TiVMnFe in F-43m by DFT (r2SCAN) => N_3d(E_F) of Ti in states/(eV·Ti atom) 0.55, N_3d(E_F) of V in states/(eV·V atom) 0.43, N_3d(E_F) of Mn in states/(eV·Mn atom) 0.55, N_3d(E_F) of Fe in states/(eV·Fe atom) 0.36
Ti2NbIn in Cmcm by DFT (r2SCAN) => N_3d(E_F) of Ti in states/(eV·Ti atom) 1.25, N_4d(E_F) of Nb in states/(eV·Nb atom) 0.78, N_5s(E_F) of In in states/(eV·In atom) 0.012, N_5p(E_F) of In in states/(eV·In atom) 0.34
Sc2FeRh in #123 by DFT (r2SCAN) => N_3d(E_F) of Sc in states/(eV·Sc atom) 0.50, N_3d(E_F) of Fe in states/(eV·Fe atom) 1.57, N_4d(E_F) of Rh in states/(eV·Rh atom) 0.25
MgCu4Al in #216 by DFT (r2SCAN) => N_3d(E_F) of Cu in states/(eV·Cu atom) 0.14, N_3p(E_F) of Al in states/(eV·Al atom) 1.04
FeCoGaAl in Pmmm by DFT (r2SCAN) => N_3d(E_F) of Fe in states/(eV·Fe atom) 0.98, N_3d(E_F) of Co in states/(eV·Co atom) 0.32, N_4s(E_F) of Ga in states/(eV·Ga atom) 0.010, N_4p(E_F) of Ga in states/(eV·Ga atom) 0.13, N_3p(E_F) of Al in states/(eV·Al atom) 0.071
CuAu14Ga in #38 by DFT (r2SCAN) => N_3d(E_F) of Cu in states/(eV·Cu atom) 0.10, N_5d(E_F) of Au in states/(eV·Au atom) 0.096, N_4s(E_F) of Ga in states/(eV·Ga atom) 0.12, N_4p(E_F) of Ga in states/(eV·Ga atom) 0.46
Hf2Pt in I4/mmm by DFT (r2SCAN) => N_5d(E_F) of Hf in states/(eV·Hf atom) 0.45, N_5d(E_F) of Pt in states/(eV·Pt atom) 0.20
NbFe4Ni in #216 by DFT (r2SCAN) => N_4d(E_F) of Nb in states/(eV·Nb atom) 0.65, N_3d(E_F) of Fe in states/(eV·Fe atom) 0.44, N_3d(E_F) of Ni in states/(eV·Ni atom) 0.40
K2TlPbCl6 in #14 by r²SCAN+rVV10 => N_6s(E_F) of Tl in states/(eV·Tl atom) 0.73, N_6p(E_F) of Tl in states/(eV·Tl atom) 0.006, N_6s(E_F) of Pb in states/(eV·Pb atom) 0.042, N_6p(E_F) of Pb in states/(eV·Pb atom) 0.073, N_3p(E_F) of Cl in states/(eV·Cl atom) 0.15
MgMnPt2 in #65 by DFT (r2SCAN) => N_3d(E_F) of Mn in states/(eV·Mn atom) 0.21, N_5d(E_F) of Pt in states/(eV·Pt atom) 0.14
Ba2Mg4InGe3 in P-4m2 by DFT (r2SCAN) => N_5d(E_F) of Ba in states/(eV·Ba atom) 0.30, N_5s(E_F) of In in states/(eV·In atom) 0.11, N_5p(E_F) of In in states/(eV·In atom) 0.55, N_4s(E_F) of Ge in states/(eV·Ge atom) 0.022, N_4p(E_F) of Ge in states/(eV·Ge atom) 0.46
Au2SbTe2 in #164 by r²SCAN+rVV10 => N_5d(E_F) of Au in states/(eV·Au atom) 0.15, N_5s(E_F) of Sb in states/(eV·Sb atom) 0.036, N_5p(E_F) of Sb in states/(eV·Sb atom) 0.45, N_5s(E_F) of Te in states/(eV·Te atom) 0.009, N_5p(E_F) of Te in states/(eV·Te atom) 0.85
SrLaGa4 in #71 by DFT (r2SCAN) => N_4d(E_F) of Sr in states/(eV·Sr atom) 0.46, N_5d(E_F) of La in states/(eV·La atom) 0.65, N_4f(E_F) of La in states/(eV·La atom) 0.060, N_4s(E_F) of Ga in states/(eV·Ga atom) 0.010, N_4p(E_F) of Ga in states/(eV·Ga atom) 0.28
Na3Ba(O2)4 in #139 by DFT (r2SCAN) => N_5d(E_F) of Ba in states/(eV·Ba atom) 0.12, N_2p(E_F) of O in states/(eV·O atom) 0.69
Ti3W in #63 by DFT (r2SCAN) => N_3d(E_F) of Ti in states/(eV·Ti atom) 1.32, N_5d(E_F) of W in states/(eV·W atom) 0.78
BaLa2In2 in #127 by DFT (r2SCAN) => N_5d(E_F) of Ba in states/(eV·Ba atom) 0.67, N_5d(E_F) of La in states/(eV·La atom) 1.12, N_4f(E_F) of La in states/(eV·La atom) 0.18, N_5s(E_F) of In in states/(eV·In atom) 0.061, N_5p(E_F) of In in states/(eV·In atom) 0.80
ScZrFe2 in #123 by DFT (r2SCAN) => N_3d(E_F) of Sc in states/(eV·Sc atom) 0.66, N_4d(E_F) of Zr in states/(eV·Zr atom) 0.55, N_3d(E_F) of Fe in states/(eV·Fe atom) 1.26
Ag3Ga2 in Pnma by DFT (r2SCAN) => N_4d(E_F) of Ag in states/(eV·Ag atom) 0.057, N_4s(E_F) of Ga in states/(eV·Ga atom) 0.10, N_4p(E_F) of Ga in states/(eV·Ga atom) 0.41
Rh2InAl in #123 by DFT (r2SCAN) => N_4d(E_F) of Rh in states/(eV·Rh atom) 0.39, N_5s(E_F) of In in states/(eV·In atom) 0.016, N_5p(E_F) of In in states/(eV·In atom) 0.18, N_3p(E_F) of Al in states/(eV·Al atom) 0.12
Y5Ir4Si10 in P4/mbm by DFT (r2SCAN) => N_4d(E_F) of Y in states/(eV·Y atom) 0.46, N_5d(E_F) of Ir in states/(eV·Ir atom) 0.33, N_3p(E_F) of Si in states/(eV·Si atom) 0.23
Ti6NbMn2 in #12 by DFT (r2SCAN) => N_3d(E_F) of Ti in states/(eV·Ti atom) 1.08, N_4d(E_F) of Nb in states/(eV·Nb atom) 0.85, N_3d(E_F) of Mn in states/(eV·Mn atom) 0.40
VNi12Al3 in #123 by DFT (r2SCAN) => N_3d(E_F) of V in states/(eV·V atom) 0.35, N_3d(E_F) of Ni in states/(eV·Ni atom) 0.58, N_3p(E_F) of Al in states/(eV·Al atom) 0.11
Sc2MgPd4Ga in #123 by DFT (r2SCAN) => N_3d(E_F) of Sc in states/(eV·Sc atom) 0.73, N_4d(E_F) of Pd in states/(eV·Pd atom) 0.21, N_4s(E_F) of Ga in states/(eV·Ga atom) 0.066, N_4p(E_F) of Ga in states/(eV·Ga atom) 0.55
TiAl28 in I-43m by DFT (r2SCAN) => N_3d(E_F) of Ti in states/(eV·Ti atom) 2.02, N_3p(E_F) of Al in states/(eV·Al atom) 0.29
Fe5Ni3 in #69 by DFT (r2SCAN) => N_3d(E_F) of Fe in states/(eV·Fe atom) 0.58, N_3d(E_F) of Ni in states/(eV·Ni atom) 0.47
Y2MgIr3Ga4 in #115 by DFT (r2SCAN) => N_4d(E_F) of Y in states/(eV·Y atom) 0.64, N_5d(E_F) of Ir in states/(eV·Ir atom) 0.51, N_4s(E_F) of Ga in states/(eV·Ga atom) 0.038, N_4p(E_F) of Ga in states/(eV·Ga atom) 0.43
Mg2NiZn3 in #166 by DFT (r2SCAN) => N_3d(E_F) of Ni in states/(eV·Ni atom) 0.53, N_3d(E_F) of Zn in states/(eV·Zn atom) 0.006
Hf3FeCo8 in #160 by DFT (r2SCAN) => N_5d(E_F) of Hf in states/(eV·Hf atom) 0.46, N_3d(E_F) of Fe in states/(eV·Fe atom) 0.47, N_3d(E_F) of Co in states/(eV·Co atom) 0.61
YCo3ZnB in #191 by DFT (r2SCAN) => N_4d(E_F) of Y in states/(eV·Y atom) 0.37, N_3d(E_F) of Co in states/(eV·Co atom) 0.82, N_3d(E_F) of Zn in states/(eV·Zn atom) 0.014, N_2p(E_F) of B in states/(eV·B atom) 0.22
YAu2ZnGa2 in #164 by DFT (r2SCAN) => N_4d(E_F) of Y in states/(eV·Y atom) 0.99, N_5d(E_F) of Au in states/(eV·Au atom) 0.11, N_3d(E_F) of Zn in states/(eV·Zn atom) 0.010, N_4s(E_F) of Ga in states/(eV·Ga atom) 0.027, N_4p(E_F) of Ga in states/(eV·Ga atom) 0.48
SrGe5 in #74 by DFT (r2SCAN) => N_4d(E_F) of Sr in states/(eV·Sr atom) 0.18, N_4s(E_F) of Ge in states/(eV·Ge atom) 0.058, N_4p(E_F) of Ge in states/(eV·Ge atom) 0.19
Rb3Ag2NiCl9 in P-3m1 by r²SCAN+U+rVV10 => N_4d(E_F) of Ag in states/(eV·Ag atom) 0.63, N_3d(E_F) of Ni in states/(eV·Ni atom) 0.11, N_3p(E_F) of Cl in states/(eV·Cl atom) 0.25